r2SCAN meta-GGA run on CrRu4Ga2Al (space group I4/mmm), (001) surface finished: E_surf = 2.40 J/m2